## NdSF in P4/nmm, electrons
r²SCAN + SOC results
thermoelectric power at 900 K and a carrier density of 1e+18 cm⁻³: -532 μV K⁻¹
thermoelectric power at 900 K and a carrier density of 1e+19 cm⁻³: -336 μV K⁻¹
thermoelectric power at 900 K and a carrier density of 1e+20 cm⁻³: -154 μV K⁻¹

## Bi2SeS2 in R-3m, negative charge carriers (e⁻)
HSE06 + SOC results
thermoelectric power at 900 K and a carrier density of 1e+18 cm⁻³: -238 μV K⁻¹
thermoelectric power at 900 K and a carrier density of 1e+19 cm⁻³: -281 μV K⁻¹
thermoelectric power at 900 K and a carrier density of 1e+20 cm⁻³: -124 μV K⁻¹

## Sr3YRhO6 in R-3c, hole carriers
r²SCAN + SOC results
remark: The holes are so heavy that they may hop rather than move in bands, which the calculation assumes
thermoelectric power at 900 K and a carrier density of 1e+18 cm⁻³: 843 μV K⁻¹
thermoelectric power at 900 K and a carrier density of 1e+19 cm⁻³: 644 μV K⁻¹
thermoelectric power at 900 K and a carrier density of 1e+20 cm⁻³: 446 μV K⁻¹
thermoelectric power at 900 K and a carrier density of 1e+21 cm⁻³: 247 μV K⁻¹

## AgMgInSe3 in Cm, holes
r²SCAN + SOC results
remark: The undoped crystal's own electrons and holes change the coefficient by 10 μV/K or more up to 10¹⁸ per cm³ at 600 K and up to 10¹⁹ at 900 K, and the second set's often at heavier doping and lower temperature too. Those values hang on the gap, and on giving electrons and holes the same relaxation time. r2SCAN usually makes a gap too narrow. HSE06 gives these bands a gap of 1.21 eV
thermoelectric power at 900 K and a carrier density of 1e+18 cm⁻³: 28 μV K⁻¹
thermoelectric power at 900 K and a carrier density of 1e+19 cm⁻³: 467 μV K⁻¹
thermoelectric power at 900 K and a carrier density of 1e+20 cm⁻³: 293 μV K⁻¹
thermoelectric power at 900 K and a carrier density of 1e+21 cm⁻³: 103 μV K⁻¹

## Ti2Pt2InBi in I-42d, negative charge carriers (e⁻)
r²SCAN + SOC results
remark: The undoped crystal's own electrons and holes change the coefficient by 10 μV/K or more up to 10¹⁸ per cm³ at 600 K and up to 10²⁰ at 900 K, and the second set's often at heavier doping and lower temperature too. Those values, of which some even have their sign reversed, hang on the gap, and on giving electrons and holes the same relaxation time
thermoelectric power at 900 K and a carrier density of 1e+18 cm⁻³: 159 μV K⁻¹
thermoelectric power at 900 K and a carrier density of 1e+19 cm⁻³: -131 μV K⁻¹
thermoelectric power at 900 K and a carrier density of 1e+20 cm⁻³: -416 μV K⁻¹
thermoelectric power at 900 K and a carrier density of 1e+21 cm⁻³: -235 μV K⁻¹

## MgMoTeO6 in P2_12_12, hole carriers
r²SCAN + SOC results
thermoelectric power at 900 K and a carrier density of 1e+18 cm⁻³: 849 μV K⁻¹
thermoelectric power at 900 K and a carrier density of 1e+19 cm⁻³: 651 μV K⁻¹
thermoelectric power at 900 K and a carrier density of 1e+20 cm⁻³: 452 μV K⁻¹
thermoelectric power at 900 K and a carrier density of 1e+21 cm⁻³: 251 μV K⁻¹

## Ruddlesden-Popper Sr2TiO4 in I4/mmm, hole carriers
r²SCAN + SOC results
thermoelectric power at 900 K and a carrier density of 1e+18 cm⁻³: 853 μV K⁻¹
thermoelectric power at 900 K and a carrier density of 1e+19 cm⁻³: 655 μV K⁻¹
thermoelectric power at 900 K and a carrier density of 1e+20 cm⁻³: 457 μV K⁻¹
thermoelectric power at 900 K and a carrier density of 1e+21 cm⁻³: 265 μV K⁻¹

## Ca2CdP2 in Cmc2_1, negative charge carriers (e⁻)
r²SCAN + SOC results
thermoelectric power at 900 K and a carrier density of 1e+18 cm⁻³: -670 μV K⁻¹
thermoelectric power at 900 K and a carrier density of 1e+19 cm⁻³: -473 μV K⁻¹
thermoelectric power at 900 K and a carrier density of 1e+20 cm⁻³: -280 μV K⁻¹
thermoelectric power at 900 K and a carrier density of 1e+21 cm⁻³: -116 μV K⁻¹

## ordered MgSe0.5S0.5 in I-42d, negative charge carriers (e⁻)
HSE06 + SOC results
thermoelectric power at 900 K and a carrier density of 1e+18 cm⁻³: -456 μV K⁻¹
thermoelectric power at 900 K and a carrier density of 1e+19 cm⁻³: -263 μV K⁻¹
thermoelectric power at 900 K and a carrier density of 1e+20 cm⁻³: -115 μV K⁻¹

## PbTi3O7 in P21/m, holes
r²SCAN + SOC results
thermoelectric power at 900 K and a carrier density of 1e+18 cm⁻³: 737 μV K⁻¹
thermoelectric power at 900 K and a carrier density of 1e+19 cm⁻³: 539 μV K⁻¹
thermoelectric power at 900 K and a carrier density of 1e+20 cm⁻³: 340 μV K⁻¹
thermoelectric power at 900 K and a carrier density of 1e+21 cm⁻³: 143 μV K⁻¹

## Ca2W3O8 in Cm, hole carriers
r²SCAN+U + SOC results
thermoelectric power at 900 K and a carrier density of 1e+18 cm⁻³: 783 μV K⁻¹
thermoelectric power at 900 K and a carrier density of 1e+19 cm⁻³: 586 μV K⁻¹
thermoelectric power at 900 K and a carrier density of 1e+20 cm⁻³: 388 μV K⁻¹
thermoelectric power at 900 K and a carrier density of 1e+21 cm⁻³: 187 μV K⁻¹

## Sr2ZnSbN in P2_1/m, negative charge carriers (e⁻)
r²SCAN + SOC results
remark: The undoped crystal's own electrons and holes change the coefficient by 10 μV/K or more up to 10¹⁸ per cm³ at 600 K and up to 10¹⁹ at 900 K, and the second set's often at heavier doping and lower temperature too. Those values, of which some even have their sign reversed, hang on the gap, and on giving electrons and holes the same relaxation time. r2SCAN usually makes a gap too narrow. HSE06 gives these bands a gap of 1.00 eV
thermoelectric power at 900 K and a carrier density of 1e+18 cm⁻³: 155 μV K⁻¹
thermoelectric power at 900 K and a carrier density of 1e+19 cm⁻³: -380 μV K⁻¹
thermoelectric power at 900 K and a carrier density of 1e+20 cm⁻³: -319 μV K⁻¹
thermoelectric power at 900 K and a carrier density of 1e+21 cm⁻³: -134 μV K⁻¹